compound; symmetry; method; density of states at the Fermi level [per eV per atom]
CoTaTe5; Cmcm; r2SCAN+rVV10; 0.40
TiVSi; Pnma; DFT (r2SCAN); 0.60
Pd4Cu5; Immm; DFT (r2SCAN); 0.37
CuAg4In; P4/mmm; DFT (r2SCAN); 0.29
La2FeIr2; Immm; DFT (r2SCAN); 0.67
NiCu5Zn6; Immm; DFT (r2SCAN); 0.27
MgMn10N8; C2/m; DFT (r2SCAN); 0.35
SrAu; Pnma; DFT (r2SCAN); 0.48